| Formula | Symmetry | Method | Largest sphere-integrated spin magnetisation [Bohr magnetons] |
|---|---|---|---|
| triclinic MgMn₆(PO₄)₆ | #1 | r²SCAN+U | 4.09 |
| tetragonal LaCrRuP₂ | #119 | DFT-r2SCAN | 2.54 |